r2SCAN+DMFT at 600 K with a fixed double counting, paramagnetic predicts that hexagonal TmNi2Al3 in No. 191 (remark: 4f levels left out; 4f moments left out) has a gap in the paramagnetic DMFT spectral function of 0.0 eV, a DMFT mass enhancement 1/Z of 1.10, a γ_DMFT per f.u. of 5.2 mJ/(mol K²), a maximum instantaneous local moment along a single axis (DMFT) of 0.93 μB and a largest screened local moment along one axis from paramagnetic DMFT of 0.00 μB.
PBEsol+DMFT at 600 K with a fixed double counting, paramagnetic gives HfV2C in I4/mmm (double counting: fixed, bands: pbesol, kelvin: 600) a gap in the paramagnetic DMFT spectral function of 0.0 eV, a DMFT mass enhancement 1/Z of 1.37, a γ_DMFT per f.u. of 12.9 mJ/(mol K²), a largest screened local moment along one axis from paramagnetic DMFT of 0.40 μB and a maximum instantaneous local moment along a single axis (DMFT) of 1.90 μB.
r2SCAN+DMFT at 600 K with a fixed double counting, paramagnetic gives KBaCu2Ti2S6 in Amm2 (double counting: fixed, bands: r2scan, kelvin: 600) a gap in the paramagnetic DMFT spectral function of 0.0 eV, a largest screened local moment along one axis from paramagnetic DMFT of 0.41 μB and a maximum instantaneous local moment along a single axis (DMFT) of 1.48 μB.
r2SCAN+DMFT at 600 K, paramagnetic predicts that tetragonal SrPd2Ge2 in No. 139 (double counting: following, bands: r2scan, kelvin: 600) has a gap in the paramagnetic DMFT spectral function of 0.0 eV, a DMFT mass enhancement 1/Z of 1.01, a largest screened local moment along one axis from paramagnetic DMFT of 0.01 μB and a maximum instantaneous local moment along a single axis (DMFT) of 0.621 μB. Measurements on SrPd2Ge2 (ThCr2Si2 type, I4/mmm) find a band gap of 0 eV (a metal, no gap).
PBEsol+DMFT at 600 K with a fixed double counting, paramagnetic predicts that tetragonal Ti5Mn3C in No. 123 (double counting: fixed, bands: pbesol, kelvin: 600) has a gap in the paramagnetic DMFT spectral function of 0.0 eV, a DMFT mass enhancement 1/Z of 1.30, a γ_DMFT per f.u. of 21.0 mJ/(mol K²), a largest screened local moment along one axis from paramagnetic DMFT of 0.45 μB and a maximum instantaneous local moment along a single axis (DMFT) of 1.94 μB.
PBEsol+DMFT at 600 K with a fixed double counting, paramagnetic gives γ′-Fe4N in Pm-3m a gap in the paramagnetic DMFT spectral function of 0.0 eV, a maximum instantaneous local moment along a single axis (DMFT) of 2.90 μB and a largest screened local moment along one axis from paramagnetic DMFT of 2.72 μB.
r2SCAN+DMFT at 600 K, paramagnetic predicts that monoclinic FeInTh2AsO5 in No. 11 (double counting: following, bands: r2scan, kelvin: 600) has a gap in the paramagnetic DMFT spectral function of 0.0 eV, a local magnetic moment at long times in dynamical mean-field theory of 2.47 μB and a DMFT instantaneous local magnetic moment of 2.82 μB.
PBEsol+DMFT at 600 K with U = 5.4 eV, J = 0.5 eV and a fixed double counting, paramagnetic predicts that Cr2Ge in P-3m1 (u: 5.4, j: 0.5, double counting: fixed, kelvin: 600) has a gap in the paramagnetic DMFT spectral function of 0.0 eV, a DMFT mass enhancement 1/Z of 1.90, a γ_DMFT per f.u. of 22.3 mJ/(mol K²), a largest screened local moment along one axis from paramagnetic DMFT of 1.00 μB and a maximum instantaneous local moment along a single axis (DMFT) of 2.28 μB.